1. monoclinic LaY$_3$Se$_8$ in Cm: PBEsol cell volume (Z = 2) 636.7 Å³, volume per atom 26.53 Å³
2. orthorhombic HfTaZr in Imma: PET-MAD-S 1.6 (machine-learned potential) cell volume (Z = 4) 259.4 Å³
3. Cd2STe in P3m1: Stillinger-Weber (force field) cell volume 116.5 Å³, number of formula units Z 1
4. MnCrF5 in C2/c: HSE06 cell volume 366.6 Å³, number of atoms in the cell 28
5. NbSi2C3 in Imm2: PBE cell volume 140.7 Å³, number of atoms in the cell 12, volume per atom 11.73 Å³
6. orthorhombic RuCo$_2$Ni$_2$Al$_5$ in Amm2: PET-OMat-S (machine-learned potential) cell volume (Z = 2) 244.2 Å³
7. Mo2IrRh in Cmmm: r²SCAN cell volume 117.0 Å³, number of atoms in the cell 8
8. SnPbSi2O8 in Imm2: r²SCAN cell volume (Z = 2) 250.3 Å³
9. monoclinic In$_2$Al$_2$P$_3$Sb in Pm: r2SCAN+rVV10 cell volume 199.0 Å³, number of formula units Z 1
10. AuCu3-type YTl3 in Pm-3m: SevenNet-l3i5 (machine-learned potential) cell volume 109.2 Å³, number of formula units Z 1
11. Sc5HfIn4 in P4/mmm: r²SCAN cell volume 224.8 Å³, number of atoms in the cell 10
12. tetragonal CaSrZnN$_2$ in I4mm: MS0 cell volume (Z = 2) 177.1 Å³